crystal	symmetry	system	method	result
Ca<sub>2</sub>Pd<sub>3</sub>Al<sub>5</sub>	Ibam, #72	-	r2SCAN	formation energy per atom -0.7 eV atom⁻¹
In<sub>3</sub>VO<sub>7</sub>	R3m, #160	+2% biaxial strain in the (0001) plane, other dimensions held	HSE06+BSE	lowest direct exciton binding energy 1.237 eV; optical gap (lowest bright exciton) 3.384 eV; refractive index n at 589 nm with electron-hole interaction 2.061
Ba<sub>2</sub>Y<sub>2</sub>Ni<sub>4</sub>Ir<sub>3</sub>	C2/m, #12	(001)-oriented surface, no spin	r2SCAN	E<sub>vac</sub> − E<sub>F</sub> 2.1 eV
Cs2NaMg2H7	I4/mmm	-	r²SCAN+SOC	spin splitting ΔE<sub>VB</sub> 0.00 meV; spin-splitting coefficient α<sub>VB</sub> 0.00 eV Å; conduction-electron spin splitting 0.00 meV; k-linear conduction-band spin-splitting coefficient 0.00 eV Å